We ran PBEsol on a film with its surfaces parallel to the (110) planes of Fr₂Se (with a thickness of about 15 Å) and found that its valence band maximum below the vacuum level is 3.11 eV. When the Ba₃AgBiO₆(11-20) surface (R-3c) (top layer Ba₂O₂, then Ba, from the bulk band edges) is calculated with HSE06, the valence band maximum below the vacuum level is 4.28 eV. We ran HSE06 on a (001)-oriented surface of potassium oxopentachlororhenate(V) (Pnma) (top layer Cl, then O, Cl and Cl, from the bulk band edges) and found that its valence band maximum below the vacuum level is 6.43 eV. We ran r2SCAN+rVV10 on the AlWO₃(OH)₃(10-10) surface (P6₃) and found that its valence band maximum below the vacuum level is 8.15 eV. We ran HSE06 on the tetragonal perovskite TiSnO₃(110) surface (top layer half a plane of O, then TiSnO, from the bulk band edges) and found that its valence band maximum below the vacuum level is 5.87 eV. When the (110) surface of In2Se5 (I4/m) (ending in half a plane of Se over Se and In2Se2, from the bulk band edges) is calculated with r2SCAN+rVV10, the valence band maximum below the vacuum level is 5.96 eV. When the TlSe-type thallium indium ditelluride(101) surface (10.8 Å thick film) is calculated with rSCAN, the valence band maximum below the vacuum level is 4.88 eV. We ran PBEsol on the ordered Cs₀.₅Li₀.₅Cl(001) surface (P4/nmm) (9.4 Å thick film) and found that its valence band maximum below the vacuum level is 6.05 eV. When the Bi₃VO₇(001) surface (P-1) (top layer Bi, then O, from the bulk band edges) is calculated with r2SCAN, the valence band maximum below the vacuum level is 6.15 eV. When the (110) surface of Ga4Sb3As (I-42m) (ending in Ga over 2 Sb, from the bulk band edges) is calculated with HSE06, the valence band maximum below the vacuum level is 4.92 eV. When the Ce₂N₂Se(0001) surface (P-3m1) (top layer half a plane of Se, then Ce, from the bulk band edges) is calculated with HSE06, the valence band maximum below the vacuum level is 6.77 eV. We ran HSE06 on the Zn₄P₆ON₁₂(110) surface (I-43m) (top layer half a plane of P, then 2 N, Zn and P₂N₃, from the bulk band edges) and found that its valence band maximum below the vacuum level is 7.84 eV. When the CsYbI₃(001) surface (Pnma) (8.3 Å thick film) is calculated with HSE06 (remark: 4f levels left out), the valence band maximum below the vacuum level is 6.68 eV. We ran r2SCAN on the GdLuO₃(001) surface (Pnma) (top layer 2 O, then O, from the bulk band edges) and found that its valence band maximum below the vacuum level is 5.55 eV. We ran r2SCAN on the Ba₂LaRuO₆(11-20) surface (R-3) (top layer half a plane of O, then O, from the bulk band edges) and found that its valence band maximum below the vacuum level is 4.99 eV. When the Cs₂TlBr₅(100) surface (Pnma) (top layer half a plane of Cs, then Cs, 3 Br, 3 Br, half a plane of Cs and Tl, from the bulk band edges) is calculated with HSE06, the valence band maximum below the vacuum level is 5.15 eV. We ran LDA on a sheet of SnAt2 (two layers, parallel, At over Sn) and found that its valence band maximum below the vacuum level is 5.46 eV. When a sheet of Sn3Pt2S10 (C2/m) (2 layers) is calculated with r2SCAN+D3(BJ), the valence band maximum below the vacuum level is 6.57 eV. We ran HSE06 on the Sr₃MnSn₂O₉(01-11) surface (P-3m1) (top layer Sr₃O₃, then MnSn₂O₆, from the bulk band edges) and found that its valence band maximum below the vacuum level is 5.14 eV. We ran PBEsol on the KNaGe₂As₂(11-20) surface (P3m1) (3.8 Å thick film) and found that its valence band maximum below the vacuum level is 3.23 eV. We ran HSE06 on the Zn₃Mn₃O₈(20-1) surface (C2/m) (top layer half a plane of Zn, then Zn and O, from the bulk band edges) and found that its valence band maximum below the vacuum level is 4.54 eV. When the Rb₂Sn₂O₃(100) surface (P4₂/nnm) is calculated with r2SCAN, the valence band maximum below the vacuum level is 2.72 eV. We ran HSE06 on a (010)-oriented surface of vivianite (Fe₃(PO₄)₂·8H₂O) (top layer 2 H, then 2 O and 2 H, from the bulk band edges) and found that its valence band maximum below the vacuum level is 4.50 eV. We ran HSE06 on the germanium nitride(310) surface (I-43d) (top layer 2 Ge, then N, from the bulk band edges) and found that its valence band maximum below the vacuum level is 6.71 eV. We ran HSE06 on the Ba₄PtO₆(11-20) surface (R-3c) (top layer 2 Ba, then 2 O, from the bulk band edges) and found that its valence band maximum below the vacuum level is 3.43 eV. When the RbBi₂Br₇(100) surface (P-1) (14.7 Å thick film) is calculated with LDA, the valence band maximum below the vacuum level is 6.63 eV. When the gold(III) phosphate(11-1) surface (C2/c) (top layer O (out of PO₂), then PO (out of PO₂) and O, from the bulk band edges) is calculated with r2SCAN, the valence band maximum below the vacuum level is 8.10 eV. We ran r2SCAN+rVV10 on the (010) surface of VO(AsO4) (P21/c) and found that its valence band maximum below the vacuum level is 7.89 eV. We ran r2SCAN on the (001) surface of LaP7 (P21/c) (ending in P over P, P and P, from the bulk band edges) and found that its valence band maximum below the vacuum level is 5.64 eV. We ran HISS+SOC on the ordered PbSe₀.₆Te₀.₄(010) surface (Immm) (9.4 Å thick film) and found that its valence band maximum below the vacuum level is 4.80 eV. When the As₂S₃O₁₂(10-2) surface (P2₁/c) (top layer O, then half a plane of O and O, from the bulk band edges) is calculated with HSE06, the valence band maximum below the vacuum level is 9.62 eV. We ran r2SCAN on the Sc₂MoO₆(110) surface (P4₂/mnm) (top layer O, then 2 O, from the bulk band edges) and found that its valence band maximum below the vacuum level is 7.26 eV.